DFT results

Task: estimate the r2SCAN meta-GGA result for SrCaLa in P4/nmm.
Answer: states at the Fermi level per eV per atom of its element (Sr 4d) 0.98, states at the Fermi level per eV per atom of its element (Ca 3d) 0.57, states at the Fermi level per eV per atom of its element (La 5d) 1.12 and states at the Fermi level per eV per atom of its element (La 4f) 0.10

Q: What does r2SCAN meta-GGA give for YAg2SnS4 in P2/m?
A: The states at the Fermi level per eV per atom of its element (Ag 4d) is 0.042, the states at the Fermi level per eV per atom of its element (Y 4d) is 0.11, the states at the Fermi level per eV per atom of its element (Sn 5s) is 0.35, the states at the Fermi level per eV per atom of its element (Sn 5p) is 0.042 and the states at the Fermi level per eV per atom of its element (S 3p) is 0.15.

Q: What does r2SCAN meta-GGA give for La10Si8O3 in P6/mmm?
A: The states at the Fermi level per eV per atom of its element (La 5d) is 0.72, the states at the Fermi level per eV per atom of its element (La 4f) is 0.087, the states at the Fermi level per eV per atom of its element (Si 3p) is 0.20 and the states at the Fermi level per eV per atom of its element (O 2p) is 0.026.

Task: estimate the r2SCAN meta-GGA result for LiNdSn in P63mc.
Answer: states at the Fermi level per eV per atom of its element (Nd 5d) 0.38, states at the Fermi level per eV per atom of its element (Sn 5s) 0.001 and states at the Fermi level per eV per atom of its element (Sn 5p) 0.083

Task: estimate the r2SCAN meta-GGA result for Y3Pd2Au in P4/mmm.
Answer: states at the Fermi level per eV per atom of its element (Y 4d) 0.72, states at the Fermi level per eV per atom of its element (Pd 4d) 0.19 and states at the Fermi level per eV per atom of its element (Au 5d) 0.095

Task: estimate the r2SCAN meta-GGA result for CrFe3Pt12 in P4/mmm.
Answer: states at the Fermi level per eV per atom of its element (Cr 3d) 1.10, states at the Fermi level per eV per atom of its element (Fe 3d) 0.50 and states at the Fermi level per eV per atom of its element (Pt 5d) 0.85

Task: estimate the r2SCAN meta-GGA result for LuNi5 in P6/mmm.
Answer: states at the Fermi level per eV per atom of its element (Lu 5d) 0.23, states at the Fermi level per eV per atom of its element (Lu 4f) 0.003 and states at the Fermi level per eV per atom of its element (Ni 3d) 0.70

Q: What does r2SCAN meta-GGA give for LaIr2Zn5 in Immm?
A: The states at the Fermi level per eV per atom of its element (La 5d) is 0.52, the states at the Fermi level per eV per atom of its element (La 4f) is 0.089, the states at the Fermi level per eV per atom of its element (Ir 5d) is 0.33 and the states at the Fermi level per eV per atom of its element (Zn 3d) is 0.008.

Task: estimate the r2SCAN meta-GGA result for ZrCu7In5 in Imm2.
Answer: states at the Fermi level per eV per atom of its element (Zr 4d) 1.07, states at the Fermi level per eV per atom of its element (Cu 3d) 0.087, states at the Fermi level per eV per atom of its element (In 5s) 0.047 and states at the Fermi level per eV per atom of its element (In 5p) 0.27

Task: estimate the r2SCAN meta-GGA result for Zr5SnSb3 in P63/mcm.
Answer: states at the Fermi level per eV per atom of its element (Zr 4d) 0.95, states at the Fermi level per eV per atom of its element (Sn 5s) 0.011, states at the Fermi level per eV per atom of its element (Sn 5p) 0.21, states at the Fermi level per eV per atom of its element (Sb 5s) 0.015 and states at the Fermi level per eV per atom of its element (Sb 5p) 0.16

Q: What does r2SCAN meta-GGA give for Cr3NiRh4 in I4/mmm?
A: The states at the Fermi level per eV per atom of its element (Cr 3d) is 0.91, the states at the Fermi level per eV per atom of its element (Ni 3d) is 1.58 and the states at the Fermi level per eV per atom of its element (Rh 4d) is 0.89.

Q: What does r2SCAN meta-GGA give for ScZrN2 in R-3m?
A: The states at the Fermi level per eV per atom of its element (Sc 3d) is 0.28, the states at the Fermi level per eV per atom of its element (Zr 4d) is 0.49 and the states at the Fermi level per eV per atom of its element (N 2p) is 0.089.

Task: estimate the r2SCAN+rVV10 result for TlCuAmSe3 in Cmcm.
Answer: states at the Fermi level per eV per atom of its element (Tl 6s) 0.071, states at the Fermi level per eV per atom of its element (Tl 6p) 0.057, states at the Fermi level per eV per atom of its element (Cu 3d) 0.31, states at the Fermi level per eV per atom of its element (Am 6d) 0.098, states at the Fermi level per eV per atom of its element (Am 5f) 1.17 and states at the Fermi level per eV per atom of its element (Se 4p) 0.37

Q: What does r2SCAN meta-GGA give for Y4ZrCu5 in P4/mmm?
A: The states at the Fermi level per eV per atom of its element (Y 4d) is 0.78, the states at the Fermi level per eV per atom of its element (Zr 4d) is 1.43 and the states at the Fermi level per eV per atom of its element (Cu 3d) is 0.12.

Task: estimate the r2SCAN meta-GGA result for Mg8Ag2Ga in Immm.
Answer: states at the Fermi level per eV per atom of its element (Ag 4d) 0.019, states at the Fermi level per eV per atom of its element (Ga 4s) 0.054 and states at the Fermi level per eV per atom of its element (Ga 4p) 0.51

Q: What does r2SCAN meta-GGA give for MoGaGe in Fdd2?
A: The states at the Fermi level per eV per atom of its element (Mo 4d) is 1.47, the states at the Fermi level per eV per atom of its element (Ga 4s) is 0.015, the states at the Fermi level per eV per atom of its element (Ga 4p) is 0.11, the states at the Fermi level per eV per atom of its element (Ge 4s) is 0.017 and the states at the Fermi level per eV per atom of its element (Ge 4p) is 0.11.

Task: estimate the r2SCAN meta-GGA result for CsCl-type TmAu in Pm-3m.
Answer: states at the Fermi level per eV per atom of its element (Tm 5d) 0.55 and states at the Fermi level per eV per atom of its element (Au 5d) 0.072

Task: estimate the r2SCAN+rVV10 result for La6Ge2AsTe3 in C2/m.
Answer: states at the Fermi level per eV per atom of its element (La 5d) 0.35, states at the Fermi level per eV per atom of its element (La 4f) 0.041, states at the Fermi level per eV per atom of its element (Ge 4s) 0.001, states at the Fermi level per eV per atom of its element (Ge 4p) 0.095, states at the Fermi level per eV per atom of its element (As 4s) 0.001 and states at the Fermi level per eV per atom of its element (As 4p) 0.041

Task: estimate the r2SCAN meta-GGA result for La4CoGe2 in P21/m.
Answer: states at the Fermi level per eV per atom of its element (La 5d) 0.48, states at the Fermi level per eV per atom of its element (La 4f) 0.057, states at the Fermi level per eV per atom of its element (Co 3d) 0.21, states at the Fermi level per eV per atom of its element (Ge 4s) 0.012 and states at the Fermi level per eV per atom of its element (Ge 4p) 0.20

Q: What does r2SCAN meta-GGA give for LaNiCu2 in R3m?
A: The states at the Fermi level per eV per atom of its element (La 5d) is 0.65, the states at the Fermi level per eV per atom of its element (La 4f) is 0.058, the states at the Fermi level per eV per atom of its element (Ni 3d) is 0.48 and the states at the Fermi level per eV per atom of its element (Cu 3d) is 0.12.

Task: estimate the r2SCAN meta-GGA result for TiNb3Mn8 in Cm.
Answer: states at the Fermi level per eV per atom of its element (Ti 3d) 0.72, states at the Fermi level per eV per atom of its element (Nb 4d) 0.76 and states at the Fermi level per eV per atom of its element (Mn 3d) 0.51

Q: What does r2SCAN meta-GGA give for La2Au4Ga3Si in P-4m2?
A: The states at the Fermi level per eV per atom of its element (La 5d) is 0.81, the states at the Fermi level per eV per atom of its element (La 4f) is 0.11, the states at the Fermi level per eV per atom of its element (Au 5d) is 0.11, the states at the Fermi level per eV per atom of its element (Ga 4s) is 0.056, the states at the Fermi level per eV per atom of its element (Ga 4p) is 0.46 and the states at the Fermi level per eV per atom of its element (Si 3p) is 0.27.

Q: What does r2SCAN meta-GGA give for YPt2ZnGa2 in P-3m1?
A: The states at the Fermi level per eV per atom of its element (Y 4d) is 0.58, the states at the Fermi level per eV per atom of its element (Pt 5d) is 0.24, the states at the Fermi level per eV per atom of its element (Zn 3d) is 0.013, the states at the Fermi level per eV per atom of its element (Ga 4s) is 0.054 and the states at the Fermi level per eV per atom of its element (Ga 4p) is 0.44.

Task: estimate the r2SCAN meta-GGA result for lithium monosilicide in I41/a.
Answer: states at the Fermi level per eV per atom of its element (Si 3p) 0.008